Formula; Symmetry; Method; Remark; Result
tetragonal HgPbTe2; P4/mmm; PBEsol; -; "unit cell volume 121.6 Å³; number of atoms in the cell 4"
Y3Te2Se; C2/m; r2SCAN+rVV10; -; "unit cell volume 654.0 Å³; number of atoms in the cell 24; volume per atom 27.25 Å³"
Zr5PbB8Bi; P3m1; r2SCAN+rVV10; -; "unit cell volume (Z = 1) 206.2 Å³; volume per atom 13.75 Å³"
tetragonal Ag2Cd4PtRh; P4/mmm; r2SCAN; -; unit cell volume (8 atoms) 140.1 Å³
HfZr2Ni4Ge2Si2; Immm; HSEsol; -; unit cell volume (22 atoms) 309.0 Å³
orthorhombic MoTe8W3; Pmm2; rev-vdW-DF2; -; unit cell volume (12 atoms) 305.3 Å³
triclinic Ag16HfS24Si7; P1; r2SCANh; -; unit cell volume (48 atoms) 1048 Å³
monoclinic C8H12Cl2O4; P2_1/c; r2SCAN+rVV10; -; "unit cell volume 509.1 Å³; number of formula units Z 2; volume per atom 9.790 Å³"
tetragonal Bi4Cs3In4; I4/mmm; PBE; -; "unit cell volume (Z = 2) 931.9 Å³; volume per atom 42.36 Å³"
orthorhombic cerium tritelluride; Cmcm; BLYP; it relaxed far from the starting structure; "unit cell volume (16 atoms) 772.3 Å³; volume per atom 48.27 Å³"
hexagonal molybdenum phosphide; -; AM05; -; unit cell volume (2 atoms) 28.14 Å³
rhombohedral BiIrMgNaO6; R3; r2SCAN; -; "unit cell volume (hexagonal axes) 358.2 Å³; number of formula units Z 3"
A15 Cr3Pt; Pm-3n; r2SCAN; -; "unit cell volume 99.26 Å³; number of formula units Z 2"
TaFeNiGa; I-4m2; r2SCAN; -; unit cell volume (8 atoms) 105.0 Å³
tetragonal Co2TaW2; I4/mmm; MACE-MPA-0 (machine-learned potential); -; "unit cell volume 142.4 Å³; number of atoms in the cell 10; volume per atom 14.24 Å³"
SrPbBr4; I41/amd; r2SCAN+rVV10; -; "unit cell volume (24 atoms) 788.2 Å³; volume per atom 32.84 Å³"
monoclinic BaCaCl4; P2/c; r2SCAN+rVV10; -; unit cell volume (12 atoms) 357.5 Å³
L10 CoPt; -; PBEsol; -; "unit cell volume 25.90 Å³; number of atoms in the cell 2"
hexagonal tungsten carbide; P-6m2; PBEsol; -; unit cell volume (2 atoms) 20.59 Å³
olivine FeMnO4Si; -; r2SCAN+U; -; unit cell volume (Z = 4) 318.4 Å³
α-Sr2CrO4; I4/mmm; PET-OMat-S (machine-learned potential); -; "unit cell volume 188.3 Å³; number of atoms in the cell 14"
monoclinic O2RbSb; C2/c; HSE06; -; "unit cell volume (16 atoms) 349.1 Å³; volume per atom 21.82 Å³"
tetragonal ruthenium diselenide; P4_2/mnm; revTPSS; -; unit cell volume (Z = 2) 120.5 Å³
HfWO5; P-1; r2SCAN; -; unit cell volume (Z = 10) 856.8 Å³